Calculated properties

## Mg24Sr5 in I-43m, No. 217
DFT-r2SCAN results
states at the Fermi level per eV per atom of its element (Sr 4d): 1.33

## IrLaO4 in P2_1/c, No. 14
DFT-r2SCAN results
states at the Fermi level per eV per atom of its element (La 5d): 0.032
states at the Fermi level per eV per atom of its element (La 4f): 0.016
states at the Fermi level per eV per atom of its element (Ir 5d): 0.82
states at the Fermi level per eV per atom of its element (O 2p): 0.15

## SrCa5Mn4Ga2O16 in Pm
r2SCAN+U results
states at the Fermi level per eV per atom of its element (Sr 4d): 0.004
states at the Fermi level per eV per atom of its element (Ca 3d): 0.004
states at the Fermi level per eV per atom of its element (Mn 3d): 0.37
states at the Fermi level per eV per atom of its element (Ga 4s): 0.004
states at the Fermi level per eV per atom of its element (Ga 4p): 0.009
states at the Fermi level per eV per atom of its element (O 2p): 0.063

## VCrRuGe in F-43m
DFT-r2SCAN results
states at the Fermi level per eV per atom of its element (V 3d): 0.41
states at the Fermi level per eV per atom of its element (Cr 3d): 0.74
states at the Fermi level per eV per atom of its element (Ru 4d): 0.43
states at the Fermi level per eV per atom of its element (Ge 4s): 0.003
states at the Fermi level per eV per atom of its element (Ge 4p): 0.033

## TaWMo6 in P4/mmm
DFT-r2SCAN results
states at the Fermi level per eV per atom of its element (Ta 5d): 0.26
states at the Fermi level per eV per atom of its element (W 5d): 0.26
states at the Fermi level per eV per atom of its element (Mo 4d): 0.37

## AgCuLaSi2 in I-4m2, No. 119
DFT-r2SCAN results
states at the Fermi level per eV per atom of its element (La 5d): 0.39
states at the Fermi level per eV per atom of its element (La 4f): 0.081
states at the Fermi level per eV per atom of its element (Cu 3d): 0.095
states at the Fermi level per eV per atom of its element (Ag 4d): 0.061
states at the Fermi level per eV per atom of its element (Si 3p): 0.27

## Bi2SnTe in P4/nmm, No. 129
r2SCAN+rVV10 results
states at the Fermi level per eV per atom of its element (Sn 5s): 0.010
states at the Fermi level per eV per atom of its element (Sn 5p): 0.036
states at the Fermi level per eV per atom of its element (Bi 6s): 0.016
states at the Fermi level per eV per atom of its element (Bi 6p): 0.22
states at the Fermi level per eV per atom of its element (Te 5s): 0.003
states at the Fermi level per eV per atom of its element (Te 5p): 0.032

## Nb3P2 in Pnma, No. 62
DFT-r2SCAN results
states at the Fermi level per eV per atom of its element (Nb 4d): 0.75
states at the Fermi level per eV per atom of its element (P 3p): 0.085